When the 121Sb Mössbauer resonance in Hf3Ni4Bi2Sb2 [No. 121] is calculated with r2SCAN, the Sb Mössbauer shift δ (w.r.t. InSb) is 2.27 mm/s, the Sb quadrupole interaction eQV_zz is -1.84 mm/s, the principal component of the electric field gradient at the antimony site is 4.20 ×10²¹ V/m² and the asymmetry parameter of the electric field gradient at Sb is 0.84. When VO(S2O7)(SO4) [No. 2] is calculated with r2SCAN+rVV10 shifted to the HSE06 gap, the n∞ is 2.49, the high-frequency dielectric constant is 6.21, the refractive index n (λ = 589 nm) is 1.83, the zero-frequency electronic birefringence Δn(0) is 1.392, the Δn at 589 nm is 0.655 and the direct absorption onset at α = 1 μm⁻¹ is 0.83 eV. We ran r2SCAN on Sc3ZrN4 [No. 139] and found that its magnetization M is 0.00 Bohr magnetons per atom. We ran r2SCAN+rVV10 on Pm-3n Mo3Ga (111) on top of P63/mmc CrSb (0001) and found that its separation work is 4.07 J m-2, its minimum interfacial distance is 2.58 angstrom and its contact potential difference (CPD) is 0.847 eV. When Ta8Ru3Cd [No. 123] is calculated with BEEF-vdW, the formation enthalpy is -0.10 eV atom⁻¹. We ran r2SCAN+rVV10 on Sb2SiSe5 [P-3m1] and found that its magnetization M is 0.00 Bohr magnetons per atom. We ran r2SCAN+rVV10 on amorphous Ta0.44Si0.37Hf0.19O2.22 (remark: a learned potential made the glass) and found that its harmonic lattice specific heat CV at 100 K is 0.145 J g⁻¹ K⁻¹, its harmonic lattice specific heat CV at 150 K is 0.214 J g⁻¹ K⁻¹, its harmonic lattice specific heat CV at 200 K is 0.269 J g⁻¹ K⁻¹, its harmonic lattice specific heat CV at 250 K is 0.312 J g⁻¹ K⁻¹, its harmonic lattice specific heat CV at 300 K is 0.347 J g⁻¹ K⁻¹ and its harmonic lattice specific heat CV at 400 K is 0.395 J g⁻¹ K⁻¹. When YRhNpO6 [P-31c] is calculated with r2SCAN, the electron effective mass mn* (density of states) is 6.5 m_0, the Nc at 300 K is 4.2e+20 cm^-3, the energy offset of the next same-spin conduction band is 0.00 eV, the energy of the opposite-spin conduction band minimum above the CBM is 0.09 eV, the hole effective mass mp* is 2.7 m_0 and the hole density-of-states effective mass is 6.0 m_0.